When Li2Ni(CO3)2 in P21/c is calculated with r2SCAN+U, the DOS effective mass m$_{d}$* of the conduction band is 21 m_0, the 300 K effective density of conduction-band states N$_{C}$ is 2.4e+21 cm^-3, the energy of the next same-spin conduction band above the lowest conduction band is 0.00 eV, the separation between the spin-up and spin-down conduction band minima is 1.66 eV, the effective mass of a hole (m*$_{h}$) is 5.9 m_0 and the valence-band density-of-states effective mass is 4.3 m_0. We ran r2SCAN meta-GGA on Cr$_{2}$BaAsO$_{10}$ in P$\bar{1}$, No. 2 and found that its DOS effective mass m$_{d}$* of the conduction band is 12 m_0, its 300 K effective density of conduction-band states N$_{C}$ is 1.1e+21 cm^-3, its splitting between the lowest and second-lowest conduction bands is 0.01 eV, its effective mass of a hole (m*$_{h}$) is 31 m_0, its valence-band density-of-states effective mass is 17 m_0 and its effective valence band density of states (300 K) is 1.7e+21 cm^-3. When Al$_{4}$BaNa$_{2}$Si$_{4}$O$_{16}$ in Iba2, No. 45 is calculated with r2SCAN meta-GGA, the DOS effective mass m$_{d}$* of the conduction band is 0.48 m_0, the 300 K effective density of conduction-band states N$_{C}$ is 8.4e+18 cm^-3, the splitting between the lowest and second-lowest conduction bands is 1.85 eV, the effective mass of a hole (m*$_{h}$) is 11 m_0, the valence-band density-of-states effective mass is 8.7 m_0 and the effective valence band density of states (300 K) is 6.4e+20 cm^-3. We ran r2SCAN+rVV10 on zinc indium bromide (ZnInBr$_{3}$) in P1, No. 1 and found that its DOS effective mass m$_{d}$* of the conduction band is 1.1 m_0, its 300 K effective density of conduction-band states N$_{C}$ is 2.9e+19 cm^-3, its splitting between the lowest and second-lowest conduction bands is 0.06 eV, its effective mass of a hole (m*$_{h}$) is 2.5 m_0, its valence-band density-of-states effective mass is 3.6 m_0 and its effective valence band density of states (300 K) is 1.7e+20 cm^-3. When lithium yttrium chloride (LiYCl$_{4}$) in I4$_{1}$/a, No. 88 is calculated with r2SCAN meta-GGA, the DOS effective mass m$_{d}$* of the conduction band is 8.9 m_0, the 300 K effective density of conduction-band states N$_{C}$ is 6.6e+20 cm^-3, the splitting between the lowest and second-lowest conduction bands is 0.00 eV, the effective mass of a hole (m*$_{h}$) is 2.9 m_0, the valence-band density-of-states effective mass is 8.9 m_0 and the effective valence band density of states (300 K) is 6.6e+20 cm^-3. We ran r2SCAN meta-GGA on Na2PdH6 in Fm-3m and found that its DOS effective mass m$_{d}$* of the conduction band is 0.92 m_0, its 300 K effective density of conduction-band states N$_{C}$ is 2.2e+19 cm^-3, its splitting between the lowest and second-lowest conduction bands is 3.60 eV, its effective mass of a hole (m*$_{h}$) is 1.1 m_0, its valence-band density-of-states effective mass is 8.7 m_0 and its effective valence band density of states (300 K) is 6.5e+20 cm^-3. We ran r2SCAN meta-GGA on lanthanum gadolinium nitride (LaGdN$_{2}$) in R$\bar{3}$m, No. 166 and found that its DOS effective mass m$_{d}$* of the conduction band is 0.64 m_0, its 300 K effective density of conduction-band states N$_{C}$ is 1.3e+19 cm^-3, its energy of the next same-spin conduction band above the lowest conduction band is 1.56 eV, its effective mass of a hole (m*$_{h}$) is 0.50 m_0, its valence-band density-of-states effective mass is 2.4 m_0 and its effective valence band density of states (300 K) is 9.3e+19 cm^-3. When C$_{13}$H$_{12}$MnN$_{8}$ in P$\bar{1}$, No. 2 is calculated with r2SCAN+rVV10, the DOS effective mass m$_{d}$* of the conduction band is 9.1 m_0, the 300 K effective density of conduction-band states N$_{C}$ is 6.8e+20 cm^-3, the energy of the next same-spin conduction band above the lowest conduction band is 0.05 eV, the valence-band density-of-states effective mass is 14 m_0, the effective valence band density of states (300 K) is 1.3e+21 cm^-3 and the energy separation to the next valence band of the same spin is 0.25 eV. We ran r2SCAN+rVV10 on TaRb$_{2}$SeCl$_{5}$ in I4mm, No. 107 and found that its DOS effective mass m$_{d}$* of the conduction band is 3.9 m_0, its 300 K effective density of conduction-band states N$_{C}$ is 2e+20 cm^-3, its splitting between the lowest and second-lowest conduction bands is 0.41 eV, its effective mass of a hole (m*$_{h}$) is 1.5 m_0, its valence-band density-of-states effective mass is 2.7 m_0 and its effective valence band density of states (300 K) is 1.1e+20 cm^-3. We ran r2SCAN+rVV10 on rubidium thulium telluride (RbTmTe$_{4}$) in P4/nbm, No. 125 and found that its DOS effective mass m$_{d}$* of the conduction band is 2.8 m_0, its 300 K effective density of conduction-band states N$_{C}$ is 1.2e+20 cm^-3, its splitting between the lowest and second-lowest conduction bands is 0.00 eV, its effective mass of a hole (m*$_{h}$) is 0.38 m_0, its valence-band density-of-states effective mass is 0.88 m_0 and its effective valence band density of states (300 K) is 2.1e+19 cm^-3. When Ba$_{2}$N$_{2}$S in C2/c, No. 15 is calculated with r2SCAN+rVV10, the DOS effective mass m$_{d}$* of the conduction band is 0.97 m_0, the 300 K effective density of conduction-band states N$_{C}$ is 2.4e+19 cm^-3, the energy of the next same-spin conduction band above the lowest conduction band is 0.06 eV, the effective mass of a hole (m*$_{h}$) is 2.7 m_0, the valence-band density-of-states effective mass is 4.8 m_0 and the effective valence band density of states (300 K) is 2.6e+20 cm^-3. When BiTa7O19 in P6322 is calculated with r2SCAN meta-GGA, the DOS effective mass m$_{d}$* of the conduction band is 6.3 m_0, the 300 K effective density of conduction-band states N$_{C}$ is 3.9e+20 cm^-3, the splitting between the lowest and second-lowest conduction bands is 0.00 eV, the effective mass of a hole (m*$_{h}$) is 2.6 m_0, the valence-band density-of-states effective mass is 5.4 m_0 and the effective valence band density of states (300 K) is 3.2e+20 cm^-3.